{"compound": "Zn3Cd4S5Te2", "space_group": "R3m", "system": "ε_biax = -1% in the (0001) plane", "method": "PET-OMat-S+D3(BJ) (machine-learned potential)", "lowest q = 0 optical phonon frequency ν_opt (minus sign if imaginary) [cm⁻¹]": 14.93}
{"compound": "Ga3ZnCa", "space_group": "I-4m2", "method": "PET-MAD-S 1.6 (machine-learned potential)", "lowest q = 0 optical phonon frequency ν_opt (minus sign if imaginary) [cm⁻¹]": 42.83}